Calculated properties

compound, space group, theory, remark, result, expt.
orthorhombic CaFeN₄Ti₂, Cmcm, DFT-r2SCAN, -, E_hull 56 meV atom⁻¹; crystal binding energy relative to isolated atoms 5.70 eV atom⁻¹; total density of states (TDOS) at E_F 0.31 per eV per atom; bare electronic specific heat coefficient γ 5.76 mJ/(mol K²); density 4.72 g cm⁻³, -
orthorhombic AlSr₃Zn, Cmcm, r²SCAN+rVV10, -, E_hull 46 meV atom⁻¹; crystal binding energy relative to isolated atoms 2.38 eV atom⁻¹; total density of states (TDOS) at E_F 0.62 per eV per atom; bare electronic specific heat coefficient γ 7.35 mJ/(mol K²); density 3.41 g cm⁻³, -
orthorhombic Ag₃MgY₄, Pmmm, DFT-r2SCAN, -, E_hull 13 meV atom⁻¹; crystal binding energy relative to isolated atoms 3.61 eV atom⁻¹; total density of states (TDOS) at E_F 0.70 per eV per atom; bare electronic specific heat coefficient γ 13.12 mJ/(mol K²); density 5.93 g cm⁻³, -
hexagonal NiPt₂Y₃Zn₃, P6̄2m, DFT-r2SCAN, -, E_hull 0.0 meV atom⁻¹; crystal binding energy relative to isolated atoms 4.48 eV atom⁻¹; total density of states (TDOS) at E_F 0.72 per eV per atom; bare electronic specific heat coefficient γ 15.39 mJ/(mol K²); density 8.92 g cm⁻³; formation energy with SOC -0.826 eV atom⁻¹, -
orthorhombic Ag₂Al₉Y₃, Immm, DFT-r2SCAN, -, E_hull 14 meV atom⁻¹; crystal binding energy relative to isolated atoms 4.02 eV atom⁻¹; total density of states (TDOS) at E_F 0.28 per eV per atom; bare electronic specific heat coefficient γ 9.2 mJ/(mol K²); density 4.46 g cm⁻³, -
CoTi2S4, C2/m, PBEsol+DMFT, -, γ 18.375 mJ/(mol K²), -
"amorphous B₀.₈₈₂N₀.₁₁₈:H (24 at.% H, 1.426 g/cm3)", -, r²SCAN+rVV10, a learned potential made the glass, vibrational entropy at 300 K 0.824 k_B per atom; E_ZPE 160 meV atom⁻¹, -
PtGa₂ with 2/14 substitution of Ga atoms by Al, -, DFT-r2SCAN, -, volumetric change from elements to compound -1.22 %; ΔH_f -0.681 eV/atom; formation energy relative to competing phases 0.00064 eV/atom, -
monoclinic As₄CoFe₃, Pm, DFT-r2SCAN, -, E_hull 61 meV atom⁻¹; crystal binding energy relative to isolated atoms 3.89 eV atom⁻¹; total density of states (TDOS) at E_F 0.34 per eV per atom; bare electronic specific heat coefficient γ 6.48 mJ/(mol K²); density 7.87 g cm⁻³, -
orthorhombic AlRu₃Y₃, Cmcm, DFT-r2SCAN, -, E_hull 3 meV atom⁻¹; crystal binding energy relative to isolated atoms 5.43 eV atom⁻¹; total density of states (TDOS) at E_F 0.65 per eV per atom; bare electronic specific heat coefficient γ 10.71 mJ/(mol K²); density 6.85 g cm⁻³, -
orthorhombic La₃ScY₂, Cmmm, DFT-r2SCAN, -, E_hull 78 meV atom⁻¹; crystal binding energy relative to isolated atoms 3.93 eV atom⁻¹; total density of states (TDOS) at E_F 1.30 per eV per atom; bare electronic specific heat coefficient γ 18.36 mJ/(mol K²); density 5.17 g cm⁻³, -
tetragonal Ni₂Ti₅ZnZr₂, P4/mbm, DFT-r2SCAN, -, E_hull 39 meV atom⁻¹; crystal binding energy relative to isolated atoms 4.76 eV atom⁻¹; total density of states (TDOS) at E_F 0.98 per eV per atom; bare electronic specific heat coefficient γ 23.1 mJ/(mol K²); density 5.96 g cm⁻³, -
orthorhombic ErMn₂, Cmcm, DFT-r2SCAN, -, E_hull 11 meV atom⁻¹; total density of states (TDOS) at E_F 0.75 per eV per atom; bare electronic specific heat coefficient γ 5.28 mJ/(mol K²); density 7.89 g cm⁻³; total magnetization excluding 4f moments 0.00 μB per formula unit, "ErMn2 (MgZn2 type, P63/mmc): density = 8.83 g/cm³ (X-ray density, X-ray powder diffraction)"
tetragonal Ga₅Mg₄Ru, I4mm, DFT-r2SCAN, -, E_hull 105 meV atom⁻¹; crystal binding energy relative to isolated atoms 2.90 eV atom⁻¹; total density of states (TDOS) at E_F 0.17 per eV per atom; bare electronic specific heat coefficient γ 4.1 mJ/(mol K²); density 4.74 g cm⁻³, -
orthorhombic Ag₂Se (silver selenide), P2₁2₁2₁, PET-OMAD-S (machine-learned potential), -, lowest zone-centre optic mode frequency (negative when imaginary) 30.41 cm^-1; average linear CTE at 300 K 23.59 ppm/°C; mean Gruneisen parameter ⟨γ⟩ (300 K) 2.405; heat capacity at 300 K under constant pressure 76.86 J/(mol K); entropy S at T = 298.15 K 142.65 J/(mol K), "linear thermal expansion coefficient = 35.4 10⁻⁶/K (α, orthorhombic, 298 K), heat capacity = 82.74 J/(mol K) (single crystal, 295.3 K), standard entropy = 150.71 J/(mol K) (298 K)"
tetragonal Ac₂BiHO, I4̄m2, DFT-r2SCAN, -, E_hull 1 meV atom⁻¹; crystal binding energy relative to isolated atoms 4.84 eV atom⁻¹; total density of states (TDOS) at E_F 0.03 per eV per atom; bare electronic specific heat coefficient γ 0.40 mJ/(mol K²); density 9.25 g cm⁻³; formation energy with SOC -1.926 eV atom⁻¹, -
orthorhombic Ge₃Pt₅Ti, Amm2, PBEsol+DMFT, -, γ 11.295 mJ/(mol K²), -
orthorhombic AlRuZr, Cmcm, PBEsol+DMFT, -, γ 4.425 mJ/(mol K²), -
hexagonal KNbO₉Si₃, P6̄c2, "a learned potential, harmonic, on a structure that the potential relaxed and DFT didn't", -, "ω_upper/ω_lower of the lowest phonon gap (MLIP, 1 if none) 1.07; vibrational zero-point energy calculated with a machine learning force field 90.5 meV atom⁻¹; vibrational contribution to the entropy at T = 298 K (ML potential) 232 J/(mol K)", -
orthorhombic CHfN₃V₃, Amm2, PBEsol+DMFT, -, γ 15.608 mJ/(mol K²), -
trigonal Cu₂Pt₃, P3̄m1, DFT-r2SCAN, -, E_hull 31 meV atom⁻¹; crystal binding energy relative to isolated atoms 5.10 eV atom⁻¹; total density of states (TDOS) at E_F 0.74 per eV per atom; bare electronic specific heat coefficient γ 8.65 mJ/(mol K²); density 16.9 g cm⁻³; formation energy with SOC -0.129 eV atom⁻¹, -
orthorhombic CoMnMo, Imma, DFT-r2SCAN, -, E_hull 199 meV atom⁻¹; crystal binding energy relative to isolated atoms 4.46 eV atom⁻¹; total density of states (TDOS) at E_F 0.58 per eV per atom; bare electronic specific heat coefficient γ 4.14 mJ/(mol K²); density 9.26 g cm⁻³, -
orthorhombic TaTi₃, Imm2, DFT-r2SCAN, -, E_hull 77 meV atom⁻¹; crystal binding energy relative to isolated atoms 5.43 eV atom⁻¹; total density of states (TDOS) at E_F 1.05 per eV per atom; bare electronic specific heat coefficient γ 9.88 mJ/(mol K²); density 7.67 g cm⁻³; formation energy with SOC 0.072 eV atom⁻¹, -
rhombohedral C₂NbTa, R3̄m, "r²SCAN, harmonic, at constant volume", -, "C_v (r2SCAN, harmonic, T = 298 K) 73.6 J/(mol K)", -
Ni2As3, R-3c, DFT-r2SCAN, -, E_hull 87 meV atom⁻¹; crystal binding energy relative to isolated atoms 3.78 eV atom⁻¹; total density of states (TDOS) at E_F 0.46 per eV per atom; bare electronic specific heat coefficient γ 5.40 mJ/(mol K²); density 7.24 g cm⁻³, -
orthorhombic Cr₂Ir₃Ru₃, Fmmm, PBEsol+DMFT, -, γ 34.696 mJ/(mol K²), -
orthorhombic Cu₄Si₄Tb₃, Immm, DFT-r2SCAN, -, E_hull 13 meV atom⁻¹; total density of states (TDOS) at E_F 0.20 per eV per atom; bare electronic specific heat coefficient γ 5.2 mJ/(mol K²); density 7.58 g cm⁻³, -
In6WO12, R-3, "r²SCAN+rVV10, harmonic", -, high-to-low edge ratio of the lowest-lying vibrational band gap at the r2SCAN level (1 if no gap opens) 1.15; DFT-r2SCAN zero point energy 63.0 meV atom⁻¹; phonon entropy at 298 K calculated with r2SCAN 401 J/(mol K), -
rhombohedral AsBr₁₂La₇, R3̄, r²SCAN+rVV10, -, E_hull 38 meV atom⁻¹; crystal binding energy relative to isolated atoms 4.56 eV atom⁻¹; total density of states (TDOS) at E_F 0.26 per eV per atom; bare electronic specific heat coefficient γ 12.2 mJ/(mol K²); density 4.81 g cm⁻³, -
tetragonal Rh₄W, I4/m, PBEsol+DMFT, -, γ 16.695 mJ/(mol K²), -
tetragonal B₂LaRuZn, I4̄m2, PBEsol+DMFT, -, γ 8.755 mJ/(mol K²), -
Y6RhP2S3, C2/m, DFT-r2SCAN, -, E_hull 60 meV atom⁻¹; crystal binding energy relative to isolated atoms 5.71 eV atom⁻¹; total density of states (TDOS) at E_F 0.44 per eV per atom; bare electronic specific heat coefficient γ 12.5 mJ/(mol K²); density 4.94 g cm⁻³, -